First-principles data

r2SCAN gives Ba3Al2N4 (space group C2/c, #15) an E_form of -1.03 eV/atom.

r2SCAN+rVV10 predicts that C6H6S6 (space group P21/c, #14) has a stiffness matrix element C46 of 1.0 GPa.

r2SCAN gives CdGeZn2O4 (space group P2/m, #10) a Ge-site bond length averaged over the 6 nearest neighbours of 2.345 Å.

r2SCAN+rVV10 gives Ba3As14 (space group P21/c, #14) a m_e* at 8° from c of 0.71 m0, an electron effective mass m* along a direction tilted 8° from the reciprocal axis a* of 0.81 m0 and an electron effective mass along the b axis of 2.4 m0.

r2SCAN gives LuAl (space group Pbcm, #57) a stiffness matrix element C44 of 46.9 GPa, a stiffness matrix element C55 of 38.2 GPa and a stiffness matrix element C66 of 56.8 GPa.

r2SCAN+rVV10 shifted to the HSE06 gap predicts that K2PdBr4F2 (space group C2/m, #12) has a computed onset–gap separation (E_onset − E_gap) of 1.00 eV, an optical absorption edge at 10 μm⁻¹ (direct transitions only) of 2.60 eV, a direct-transition absorption coefficient α(589 nm) of 0.017 per μm and an ideal solar cell efficiency η (thickness L = 0.5 μm, direct absorption) of 8.4 %.

r2SCAN gives CuInAl4S8 (space group R3m) a mean Bader charge on copper atoms of 0.56 e, a mean Bader charge on indium atoms of 1.46 e, a mean Bader charge on aluminum atoms of 2.35 e and a mean Bader charge on sulfur atoms of -1.43 e.

N12 gives LaAu4In2 (space group I4/mmm, #139) a density of states N(E) averaged over approximately E_F ± 0.2 eV of 0.342 states/eV per atom.

PET-OMat-S (machine-learned potential) predicts that SrLaAuGe (space group F-43m, #216) (remark: without LO-TO splitting) has a maximum zone-center phonon frequency (no LO-TO splitting) of 125 cm-1.

r2SCAN+U predicts that BaTi6O11 (space group Cmc21, #36) has a m_h* along b of 3.3 m0.

PET-OMat-S (machine-learned potential) predicts that Sr3V2Se7 (space group I4/mmm, #139) (at a pressure of 1.5 GPa) has an average volume per atom of 25.1 A^3/atom.

r2SCAN+rVV10 gives C26H22N4O10Zn2 (space group P-1) a stiffness matrix element C24 of -0.8 GPa, a stiffness matrix element C25 of 0.3 GPa, a stiffness matrix element C26 of -3.2 GPa, a stiffness matrix element C34 of -12.1 GPa, a stiffness matrix element C35 of -0.8 GPa and a stiffness matrix element C36 of 5.2 GPa.

HSE06 gives Be on Si's site next to S on C's site in 4H-SiC (space group P63mc) a pairing energy (Be_Si¹⁻ + S_C²⁺ ⇌ (Be_Si-S_C)¹⁺, positive means attraction) of 2.17 eV and a pairing energy (Be_Si²⁻ + S_C²⁺ ⇌ (Be_Si-S_C)⁰, positive means attraction) of 3.29 eV.

r2SCAN+SOC predicts that holes in K2CuP (space group Cmcm) (remark: The undoped crystal's own electrons and holes change the coefficient by 10 μV/K or more up to 10¹⁸ per cm³ at 900 K, and the second set's often at heavier doping and lower temperature too. Those values hang on the gap, and on giving electrons and holes the same relaxation time. r2SCAN usually makes a gap too narrow. HSE06 gives these bands a gap of 1.88 eV) has a thermopower at 300 K for a doping level of 1e+18 cm⁻³ of 651 uV/K, a thermopower at 300 K for a doping level of 1e+19 cm⁻³ of 454 uV/K, a thermopower at 300 K for a doping level of 1e+20 cm⁻³ of 268 uV/K and a thermopower at 300 K for a doping level of 1e+21 cm⁻³ of 121 uV/K.

r2SCAN predicts that Ba3ZrNb5O12 (space group P4/nmm, #129) has a mean Bader charge on barium atoms of 1.59 e, a mean Bader charge on zirconium atoms of 2.57 e, a mean Bader charge on niobium atoms of 1.76 e and a mean Bader charge on oxygen atoms of -1.34 e.

r2SCAN gives the (10-11) surface of hexagonal ReB2 (space group P63/mmc) (ending in B over B) a vacuum work function of 5.13 eV.

r2SCAN+SOC predicts that conduction electrons in La3Ga4Cl (space group I4/mcm, #140) (remark: The undoped crystal's own electrons and holes change the coefficient by 10 μV/K or more up to 10²¹ per cm³ at 300 K, up to 10²¹ at 600 K and up to 10²¹ at 900 K, and the second set's often at heavier doping and lower temperature too. Those values, of which some even have their sign reversed, hang on the overlap, and on giving electrons and holes the same relaxation time. r2SCAN can close a real gap. HSE06 gives these bands no gap) has a highest power factor normalised by the relaxation time at 300 K of 0.18 ×10¹⁰ W/(m K² s) and a highest power factor normalised by the relaxation time at 600 K of 0.043 ×10¹⁰ W/(m K² s).

r2SCAN+U gives Cu3MgSi4O12 (space group P21/m, #11) a net magnetization of 0.00 Bohr magnetons per atom.

PBE predicts that 2-MnP4 has an E_form of -0.39 eV/atom.

HSE06 gives CuAl2S3I (space group Cm) a shortest I–neighbor distance in the first coordination shell of 2.506 Å and a longest I–X distance (X = first-shell neighbor) of 2.672 Å.

r2SCAN+rVV10 predicts that In5Te3 (space group Cmcm, #63) has an E_form of -0.21 eV/atom.

r2SCAN+U gives LiGaV4O8 (space group I-4) a shortest Ga–O distance of 1.88 Å, a shortest V–O distance of 1.94 Å and a shortest Li–O distance of 1.95 Å.

r2SCAN gives Sc4Rh2PdSn (space group R-3m, #166) an interband contribution to ε_2 at 0.5 eV of 91, an interband contribution to ε_2 at 0.75 eV of 54, an interband contribution to ε_2 at 1 eV of 27, an interband contribution to ε_2 at 1.25 eV of 16, an interband contribution to ε_2 at 1.5 eV of 11 and an interband contribution to ε_2 at 2 eV of 6.6.

r2SCAN+rVV10 predicts that Fr2NiVS4 (space group Fddd, #70) has an E_form of -1.20 eV/atom.